Computed values

Pa2CdO6 (space group Immm, no. 71) by r2SCAN => volume 13 Å³/atom
ordered Mg0.5Zn0.5S (space group P-4m2, no. 115) by WC (remark: doubtful: it includes the strain energy of another functional's geometry) => energy relative to the R3m structure -3.90 meV/atom
BaTiTa2O8 (space group C2/m) by r2SCAN (remark: doubtful) => electron effective mass 1.69 m_e
PtFe3 (space group Pmmm, no. 47) by r2SCAN => interband ε2 (3 eV) 15, interband ε2 (5 eV) 6.5
Nb2Cs3AsSe11 (space group Cc, no. 9) by PBE0 => formation energy -0.9 eV/atom
Nb5In (space group P4/mmm) by r2SCAN => field gradient Vzz (In) -5.68 ×10²¹ V/m², field gradient's asymmetry (In) 0.00, quadrupole coupling size (In) 106 MHz, highest NQR line (In) 17.7 MHz
Y4N2S3 (space group Pnnm, no. 58), S monovacancy (VS), at (x, y, z) = (0.3, 0.8, 0), Wyckoff 4g by HSE06 (remark: further charges may be stable) => transition level above valence band (+2/+1) 1.93 eV, transition level below conduction band (+2/+1) 0.20 eV, transition level above valence band (+1/0) 2.07 eV, transition level below conduction band (+1/0) 0.05 eV
C20H30N8O8 (space group P-1) by r2SCAN+rVV10 => elastic constant (C45) -0.4 GPa, elastic constant (C46) -0.6 GPa, elastic constant (C56) 0.7 GPa